Computed values

formula  symmetry  theory  result
ScAlSi  P-62m  PET-OMAD-S (machine-learned potential)  cell volume V 150.9 Å³; number of formula units Z 3
cubic Na2WO4  -  hybrid DFT (HSE06)  cell volume V (Z = 8) 765.5 Å³
RuMoF6  Fm-3m  r2SCAN+U  cell volume V 528.3 Å³; number of atoms in the cell 32; volume per atom 16.51 Å³
SiZr2N  Immm  DFT (r2SCAN)  cell volume V 125.6 Å³; number of atoms in the cell 8
beta-ThSi2  -  DFT (PBEsol)  cell volume V 59.82 Å³; number of atoms in the cell 3
MgRuPtGa  Pmmm  DFT (r2SCAN)  cell volume V 57.56 Å³; number of formula units Z 1
Ta2CrAl3  R-3m  DFT (r2SCAN)  cell volume V (hexagonal axes) 277.9 Å³; number of atoms in the cell 18
HfAu3  Pmmn  rVV10  cell volume V 150.9 Å³; number of atoms in the cell 8
SiCoGe  Pnma  PET-OMat-S (machine-learned potential)  cell volume V (Z = 4) 173.5 Å³
Co4NiB  Cmcm  DFT (r2SCAN)  cell volume V (24 atoms) 240.0 Å³
BaMgAl  P4/nmm  DFT (r2SCAN)  cell volume V (6 atoms) 195.5 Å³
LT-TiPtGe  -  optB88-vdW  cell volume V (Z = 4) 216.6 Å³; volume per atom 18.05 Å³
Li2MgTiCu2Ga2  P-4m2  DFT (PBEsol)  cell volume V 107.9 Å³; number of formula units Z 1
CdTiCSe  Pmm2  DFT (LDA)  cell volume V (4 atoms) 75.33 Å³
Fe2Co7Ni  P3m1  MEAM (force field)  cell volume V (Z = 1) 111.8 Å³
SnGe3  Cmcm  DFT (LDA)  cell volume V 405.7 Å³; number of formula units Z 4; volume per atom 25.36 Å³